Ba2YPd4Sn3 (P-4m2) by DFT (r2SCAN) -> DOS at E<sub>F</sub> with SOC 0.53 per eV per atom
LaAu2Sb (Pmmn) by DFT (r2SCAN) -> DOS at E<sub>F</sub> with SOC 0.35 per eV per atom
La6 N1 O1 Sn2 (Fm-3m, #225) by r²SCAN+rVV10 -> DOS at E<sub>F</sub> with SOC 0.77 per eV per atom
Au2 Ba2 Sn1 (C2/c, #15) by DFT (r2SCAN) -> DOS at E<sub>F</sub> with SOC 0.20 per eV per atom
La1 Pt1 Y2 (Pnma, #62) by DFT (r2SCAN) -> DOS at E<sub>F</sub> with SOC 0.86 per eV per atom, atomization energy per atom with SOC 5.01 eV atom⁻¹
Ba3 Hf2 In1 O9 (P-3m1, #164) by DFT (r2SCAN) -> DOS at E<sub>F</sub> with SOC 0.52 per eV per atom
Al2 Bi1 Pd8 (Cm, #8) by DFT (r2SCAN) -> DOS at E<sub>F</sub> with SOC 0.42 per eV per atom
Bi1 Pd1 Se1 (F-43m, #216) by DFT (r2SCAN) -> DOS at E<sub>F</sub> with SOC 0.34 per eV per atom